DFT results

formula  space group  functional  remark  result
orthorhombic Bi4O4Se3  Amm2  r2SCAN + spin-orbit coupling  The undoped crystal's own electrons and holes change the coefficient by 10 μV/K or more up to 10¹⁹ per cm³ at 600 K and up to 10¹⁹ at 900 K, and the second set's often at heavier doping and lower temperature too. Those values hang on the gap, and on giving electrons and holes the same relaxation time. r2SCAN usually makes a gap too narrow. HSE06 gives these bands a gap of 0.71 eV  thermoelectric power of the undoped crystal at 600 K with density-of-states scattering 99 uV/K; thermoelectric power of the undoped crystal at 900 K with density-of-states scattering 95 uV/K
CrSeS  P-6m2  r2SCAN+rVV10  -  net spin moment 0.00 μB/atom
triclinic Bi2Ba3F12  P1  r2SCAN shifted to the HSE06 gap  -  static index of refraction (electronic only) 1.63; high-frequency dielectric constant 2.65; optical constant n at 589 nm 1.65; optical anisotropy Δn in the long-wavelength limit 0.025; Δn(589 nm) 0.027; reciprocal dispersive power 54
cubic GaIn7P8  F-43m  r2SCAN+rVV10  -  shear modulus μ 36 GPa; modulus of elasticity in tension 92 GPa
Co2HfIn  P4/mmm  r²SCAN  -  Co-site μ_spin magnitude (incl. SOC) 1.35 μB
trigonal Ti4CAs2N  P-3m1  r²SCAN  -  Im ε_inter at ħω = 0.5 eV 49; Im ε_inter at ħω = 0.75 eV 37; Im ε_inter at ħω = 1 eV 31; Im ε_inter at ħω = 1.25 eV 27; Im ε_inter at ħω = 1.5 eV 23; Im ε_inter at ħω = 2 eV 20
Fd-3m ZnGa2O4(111) on Pnna BiNbO4(010)  -  r2SCAN+rVV10 with HSE06 band edges  -  valence-band offset (ZnGa2O4 minus BiNbO4) -0.21 eV
orthorhombic ScZnTlF6  Imma  r²SCAN  -  Sc 3d electron count per atom (filled states) 1.0; centre of gravity of the occupied Sc 3d states with respect to the top of the valence band -3.49 eV; F 2p electron count per atom (filled states) 5.7; centre of gravity of the occupied F 2p states with respect to the top of the valence band -2.76 eV
tetragonal In8PtSc2  P4/mmm  r²SCAN  -  K0 73 GPa
monoclinic MoTlF4  C2/c  r2SCAN+U  -  maximum local magnetic moment 1.71 μB; magnetization 0.00 T; energy change from FM to the most stable non-FM ordering -4 meV per magnetic atom
cubic ZnCa3O  Pm-3m  r²SCAN  -  computed bandgap energy 0.00 eV
hexagonal Ni3N  -  r²SCAN  -  electron-phonon resistivity at room temperature along the direction of highest conductivity 17.17 micro-ohm cm